DFT results

Measurements on unstrained Co (P63/mmc) find a Sommerfeld coefficient of 4.73 mJ/(mol K²) (low-temperature specific heat). According to PBEsol+DMFT, fcc Co (-1% uniaxial strain along [001]) has a Sommerfeld coefficient of 11.60 mJ/(mol K²). At the PBEsol+DMFT level, NbIrNi4 [F-43m] shows a Sommerfeld coefficient of 28.386 mJ/(mol K²). At the PBEsol+DMFT level, PtPd2 [Cmcm] (on the lattice of PtNi2) shows a Sommerfeld coefficient of 10.293 mJ/(mol K²). At the PBEsol+DMFT level, Ti2MoAu [Fm-3m] shows a Sommerfeld coefficient of 11.072 mJ/(mol K²). At the PBEsol+DMFT level, IrNi4Ag [P3m1] shows a Sommerfeld coefficient of 79.02 mJ/(mol K²). According to PBEsol+DMFT, Z phase (NbCrN) has a Sommerfeld coefficient of 3.213 mJ/(mol K²). According to PBEsol+DMFT, RuPtAl2 [Pmmm] (P4/mmm order with 33% unlike pairs) has a Sommerfeld coefficient of 2.004 mJ/(mol K²). At the PBEsol+DMFT level, Ag2MoTe4 [P-42m] shows a Sommerfeld coefficient of 0.896 mJ/(mol K²). At the PBEsol+DMFT level, RuCoNi2 [Imm2] (-0.75% uniaxial strain along [001]) shows a Sommerfeld coefficient of 28.664 mJ/(mol K²). At the PBEsol+DMFT level, Co2SnSi2 [P-3m1] shows a Sommerfeld coefficient of 5.755 mJ/(mol K²). At the PBEsol+DMFT level, VPt [P4/mmm] (+3% biaxial strain in the (100) plane) shows a Sommerfeld coefficient of 5.100 mJ/(mol K²). When Mn2B (phase not stated) is measured, the Sommerfeld coefficient is 13.761 mJ/(mol K²). According to PBEsol+DMFT, Mn2B [I4/mcm] has a Sommerfeld coefficient of 7.275 mJ/(mol K²).